crystal & space group & method & harmonic heat capacity C$_{V}$ at 298 K (r2SCAN) [J/(mol K)] \\
\hline
sulvanite-type copper vanadium telluride (Cu3VTe4) & P$\bar{4}$3m & r2SCAN+rVV10, harmonic, at constant volume & 189.6 \\
NaCuGe & I4/mmm & r2SCAN, harmonic, at constant volume & 71.4 \\